{"formula": "1:2 ordered perovskite barium zinc tantalate", "case": "at 600 kelvin", "xc": "DFT-r2SCAN", "cubic-to-harmonic force ratio in percent at classical thermal displacements": 20, "percent 4-phonon contribution to τ⁻¹ of heat-carrying phonons": 15, "percentage contribution of tunneling to thermal conductivity": 24}